Computed values

SrNbF6 in R-3m | r²SCAN | unsigned quadrupole coupling constant (QCC) of Nb: 106 MHz | highest-frequency Nb NQR line: 17.6 MHz | V_zz at the F nucleus: 5.80 ×10²¹ V/m² | electric field gradient asymmetry η at the fluorine nucleus: 0.47
Sr2Cu3Ga2 in C2/m | r²SCAN | unsigned quadrupole coupling constant (QCC) of Ga: 12.4 MHz | highest-frequency Ga NQR line: 6.55 MHz
SrBi3Fe3TiO12 in R3 | r2SCAN+U | unsigned quadrupole coupling constant (QCC) of Ti: 11.7 MHz | highest-frequency Ti NQR line: 2.50 MHz
V(BF4)F in C2/c | r2SCAN+U | unsigned quadrupole coupling constant (QCC) of B: 0.048 MHz | highest-frequency B NQR line: 0.025 MHz
EuSbO2I in Cmcm | r²SCAN | unsigned quadrupole coupling constant (QCC) of Sb: 334 MHz | highest-frequency Sb NQR line: 99.4 MHz | V_zz at the O nucleus: 5.80 ×10²¹ V/m² | electric field gradient asymmetry η at the oxygen nucleus: 0.78 | unsigned quadrupole coupling constant (QCC) of O: 3.59 MHz | highest-frequency O NQR line: 0.984 MHz
Nb5Ni4As4 in I4/m | r²SCAN | unsigned quadrupole coupling constant (QCC) of As: 20.0 MHz | highest-frequency As NQR line: 11.0 MHz
Zr2TiNiPd3As4 in Pm | r²SCAN | unsigned quadrupole coupling constant (QCC) of Ni: 13.5 MHz | highest-frequency Ni NQR line: 6.83 MHz
LaMg2Zn in Cmcm | r²SCAN | unsigned quadrupole coupling constant (QCC) of Mg: 3.04 MHz | highest-frequency Mg NQR line: 0.874 MHz | V_zz at the Zn nucleus: -1.46 ×10²¹ V/m² | electric field gradient asymmetry η at the zinc nucleus: 0.24 | unsigned quadrupole coupling constant (QCC) of Zn: 4.32 MHz | highest-frequency Zn NQR line: 1.28 MHz
RbBaCuCl4 in P21/m | r2SCAN+rVV10 | unsigned quadrupole coupling constant (QCC) of Ba: 39.6 MHz | highest-frequency Ba NQR line: 22.8 MHz | V_zz at the Cu nucleus: -1.39 ×10²¹ V/m² | electric field gradient asymmetry η at the copper nucleus: 0.51 | unsigned quadrupole coupling constant (QCC) of Cu: 7.39 MHz | highest-frequency Cu NQR line: 3.85 MHz
TlAg2VS4 in I-42m | r²SCAN | unsigned quadrupole coupling constant (QCC) of V: 0.476 MHz | highest-frequency V NQR line: 0.102 MHz | V_zz at the S nucleus: 3.55 ×10²¹ V/m² | electric field gradient asymmetry η at the sulfur nucleus: 0.41 | unsigned quadrupole coupling constant (QCC) of S: 5.96 MHz | highest-frequency S NQR line: 3.06 MHz
PdInTaO6 in P42nm | r²SCAN | unsigned quadrupole coupling constant (QCC) of Ta: 833 MHz | highest-frequency Ta NQR line: 160 MHz
Sr2PdAu3Bi4 in P-4m2 | r2SCAN+rVV10 | unsigned quadrupole coupling constant (QCC) of Pd: 13.5 MHz | highest-frequency Pd NQR line: 4.06 MHz
Ti6MnGa2 in P-62m | r²SCAN | unsigned quadrupole coupling constant (QCC) of Ga: 42.2 MHz | highest-frequency Ga NQR line: 21.1 MHz
RbCoBr2F in P21/m | r2SCAN+U+rVV10 | unsigned quadrupole coupling constant (QCC) of Co: 86.6 MHz | highest-frequency Co NQR line: 17.6 MHz | V_zz at the F nucleus: 7.12 ×10²¹ V/m² | electric field gradient asymmetry η at the fluorine nucleus: 0.57
Sc3PdGaAl2Ge2 in Amm2 | r²SCAN | unsigned quadrupole coupling constant (QCC) of Ga: 22.7 MHz | highest-frequency Ga NQR line: 11.4 MHz | V_zz at the Al nucleus: -1.77 ×10²¹ V/m² | electric field gradient asymmetry η at the aluminum nucleus: 0.47 | unsigned quadrupole coupling constant (QCC) of Al: 6.26 MHz | highest-frequency Al NQR line: 1.81 MHz
BaAuAl2 in R-3m | r²SCAN | unsigned quadrupole coupling constant (QCC) of Al: 6.61 MHz | highest-frequency Al NQR line: 1.98 MHz
C14H10N2OS in Pc | r2SCAN+rVV10 | unsigned quadrupole coupling constant (QCC) of S: 28.0 MHz | highest-frequency S NQR line: 15.6 MHz
LaPdBi2 in P4/nmm | r2SCAN+rVV10 | unsigned quadrupole coupling constant (QCC) of Pd: 42.5 MHz | highest-frequency Pd NQR line: 12.8 MHz
BaZnO2 in Pna21 | r²SCAN | unsigned quadrupole coupling constant (QCC) of Zn: 7.51 MHz | highest-frequency Zn NQR line: 2.25 MHz
Cs(BF4)2 in C2/m | r²SCAN | unsigned quadrupole coupling constant (QCC) of B: 1.16 MHz | highest-frequency B NQR line: 0.578 MHz
Ti2PtIn in P4/mmm | r²SCAN | unsigned quadrupole coupling constant (QCC) of In: 186 MHz | highest-frequency In NQR line: 31.0 MHz
Ta2CrAl3 in R-3m | r²SCAN | unsigned quadrupole coupling constant (QCC) of Cr: 3.18 MHz | highest-frequency Cr NQR line: 1.72 MHz | V_zz at the Al nucleus: -2.04 ×10²¹ V/m² | electric field gradient asymmetry η at the aluminum nucleus: 0.12 | unsigned quadrupole coupling constant (QCC) of Al: 7.22 MHz | highest-frequency Al NQR line: 2.16 MHz
SrMgAg4In2 in R-3m | r²SCAN | unsigned quadrupole coupling constant (QCC) of Mg: 1.23 MHz | highest-frequency Mg NQR line: 0.368 MHz | V_zz at the In nucleus: 4.38 ×10²¹ V/m² | electric field gradient asymmetry η at the indium nucleus: 0.00 | unsigned quadrupole coupling constant (QCC) of In: 81.8 MHz | highest-frequency In NQR line: 13.6 MHz
BaMgCu in P-62m | r²SCAN | unsigned quadrupole coupling constant (QCC) of Mg: 3.58 MHz | highest-frequency Mg NQR line: 0.968 MHz